{"compound": "Cs2SiAs2", "space_group": "Ibam, No. 72", "method": "DFT-HSE06", "calculated least direct gap [eV]": 2.23, "calculated band gap with spin-orbit coupling [eV]": 1.78}
{"compound": "MoSeS", "space_group": "P-3m1", "method": "DFT-HSE06", "electronic permittivity": 11.9, "refractive index": 3.45, "birefringence": 1.488, "reflectance below the gap": 0.303, "electronic polarisability [Å³ per formula unit]": 11.0}
{"compound": "magnesium tantalum sulfide (MgTa3S6)", "space_group": "P6322, No. 182", "method": "DFT-HSE06", "calculated band gap [eV]": 0.00}
{"compound": "Ba2AuIn3Al4 intermetallic", "space_group": "P-4m2, No. 115", "method": "DFT-r2SCAN", "permittivity at 633 nm (ε1)": -1.0, "permittivity at 633 nm (ε2)": 29}
{"compound": "calcium gold tin sulfide (CaAu2SnS4)", "space_group": "I222, No. 23", "method": "r²SCAN+rVV10", "gap slope with pressure [meV/GPa]": -172, "calculated gap slope with log volume [eV]": 4.69, "calculated least direct gap slope with log volume [eV]": 3.69, "hydrostatic bulk modulus [GPa]": 27.2}
{"compound": "SrMg9Al2 intermetallic", "space_group": "I41/amd, No. 141", "system": "(100)-oriented surface, terminated by half a layer of SrMgAl, with 2 Mg beneath", "method": "DFT-r2SCAN", "surface energy [J/m²]": 0.78}
{"compound": "calcium iron phosphide (CaFeP)", "space_group": "P4/nmm, No. 129", "method": "r²SCAN+rVV10", "volume [Å³ per atom]": 17.6}
{"compound": "niobium vanadium nitride (NbVN2)", "space_group": "P-6, No. 174", "method": "DFT-r2SCAN", "density of states within about 0.4 eV of the Fermi level [states/eV per atom]": 0.168}
{"compound": "La2NSeF", "space_group": "C2/m, No. 12", "method": "DFT-r2SCAN", "remark": "without LO-TO splitting", "highest zone-center phonon frequency [cm⁻¹]": 517}
{"compound": "BaScGeF", "space_group": "P4/nmm, No. 129", "system": "+2% biaxial strain in the (110) plane, other dimensions held", "method": "DFT-PBEsol", "lowest optical phonon at the zone centre (negative if imaginary) [cm⁻¹]": 44.86}
{"compound": "calcium vanadium oxide (Ca3V2O6)", "space_group": "R-3c, No. 167", "method": "MACE-MPA-0 (machine-learned potential)", "elastic constant C44 [GPa]": 30.37, "Poisson's ratio (Hill average)": 0.316, "longitudinal speed of sound in a polycrystal [km/s]": 6.594, "transverse speed of sound in a polycrystal [km/s]": 3.421, "elastic Debye temperature [K]": 493.8}
{"compound": "ScPd6Sn2 intermetallic", "space_group": "C2/m, No. 12", "method": "DFT-r2SCAN", "shear modulus [GPa]": 40.8, "Young's modulus [GPa]": 112, "Poisson ratio": 0.37, "density [g/cm³]": 10.3, "hydrostatic bulk modulus [GPa]": 148, "universal anisotropy index": 1.1}